DFT results

r²SCAN gives Zr3Mn2Al (P4/mmm, #123) a unit cell volume of 114.1 Å³ and a number of atoms in the cell of 6.
GGA-PBEsol predicts that SrEuGa8 (C2/m, #12) has a unit cell volume (Z = 2) of 401.5 Å³.
MACE-MPA-0 (machine-learned potential) predicts that Ni8CuRhAl10 (I4/mmm, #139) has a unit cell volume of 490.8 Å³ and a number of formula units Z of 2.
r²SCAN gives Ba2Rh9Cd2Zn6 (R-3m, #166) a unit cell volume (hexagonal axes) of 978.7 Å³ and a number of formula units Z of 3.
HSE gives LaFe4Sb12 (Im-3, #204) a unit cell volume of 793.2 Å³ and a number of atoms in the cell of 34.
MACE-MPA-0 (machine-learned potential) predicts that Ba2SiO2S2 (P2_1/m, #11) has a unit cell volume (Z = 2) of 321.9 Å³.
r2SCAN+rVV10 predicts that Ti2SnMoS8 (Pmm2, #25) has a unit cell volume of 242.2 Å³, a number of formula units Z of 1 and a volume per atom of 20.18 Å³.
SevenNet-l3i5 (machine-learned potential) predicts that Mg2Zn6SeSTe6 (Cm) has a unit cell volume of 912.8 Å³ and a number of atoms in the cell of 32.
GGA-PBEsol predicts that LiMg2Ag (Fm-3m, #225) has a unit cell volume (16 atoms) of 285.7 Å³ and a volume per atom of 17.86 Å³.
r2SCAN+rVV10 predicts that Cr3RuAl4 (P4/mmm, #123) has a unit cell volume of 111.3 Å³ and a number of atoms in the cell of 8.
rev-vdW-DF2 gives TiTe (P-6m2, #187) a unit cell volume (Z = 1) of 42.02 Å³.
r²SCAN gives Sn5SiGe4 (Cm, #8) a unit cell volume of 568.1 Å³ and a number of formula units Z of 2.
PET-OMat-S (machine-learned potential) predicts that PtCu6 (R-3, #148) has a unit cell volume (hexagonal axes, Z = 3) of 261.5 Å³.
r²SCAN predicts that YScV2Ge2 (I4mm) has a unit cell volume of 230.5 Å³, a number of formula units Z of 2 and a volume per atom of 19.21 Å³.
r²SCAN predicts that Ca2Au6Si (Fm-3m) has a unit cell volume (Z = 4) of 733.0 Å³.
optB86b-vdW predicts that Mo has a unit cell volume of 31.17 Å³, a number of atoms in the cell of 2 and a volume per atom of 15.58 Å³.
r²SCAN gives Zr3Co2RuSb3 (I-4m2, #119) a unit cell volume of 350.1 Å³ and a number of formula units Z of 2.
OFR2 predicts that Pt4PdAu (P2/m, #10) has a unit cell volume (6 atoms) of 92.03 Å³ and a volume per atom of 15.34 Å³.
B3LYP gives Cr2O3 (R-3c) a unit cell volume (hexagonal axes, Z = 6) of 295.8 Å³.
SevenNet-0 (machine-learned potential) gives Nb3Si (I-4, #82) a unit cell volume (32 atoms) of 551.7 Å³ and a volume per atom of 17.24 Å³.
GGA-PBEsol gives Cs3KAu2P2 (Pm, #6) a unit cell volume of 256.5 Å³, a number of formula units Z of 1 and a volume per atom of 32.06 Å³.
r²SCAN predicts that SrGaSn (P6_3/mmc, #194) has a unit cell volume of 341.2 Å³ and a number of formula units Z of 4.
r²SCAN predicts that Ta2Mn3Si (P6_3/mmc, #194) has a unit cell volume of 161.8 Å³ and a number of formula units Z of 2.
r2SCAN+rVV10 gives TaSe3 (P21/m) a unit cell volume of 520.1 Å³ and a number of formula units Z of 6.
LDA gives rock-salt InSe a unit cell volume (8 atoms) of 191.3 Å³.
rev-vdW-DF2 gives La2FeAlO6 (Pmmm, #47) a unit cell volume of 110.2 Å³ and a number of formula units Z of 1.
PBE+D3(BJ) gives cubic BaCl2 (Fm-3m) a unit cell volume of 389.7 Å³ and a number of formula units Z of 4.
HSE predicts that BaPt2Ni (R-3m, #166) has a unit cell volume (hexagonal axes) of 276.7 Å³ and a number of formula units Z of 3.
GGA-PBEsol predicts that Zr3CP (Cmcm, #63) has a unit cell volume (20 atoms) of 323.6 Å³ and a volume per atom of 16.18 Å³.
r2SCAN+U+rVV10 gives FeCO3 (C2/c, #15) a unit cell volume of 193.4 Å³ and a number of atoms in the cell of 20.
LDA gives Pu2Pt2Sn (P4/mbm) a unit cell volume of 209.0 Å³ and a number of atoms in the cell of 10.
PET-OMat-S (machine-learned potential) predicts that CoSi (P63/mmc) has a unit cell volume of 59.56 Å³ and a number of formula units Z of 2.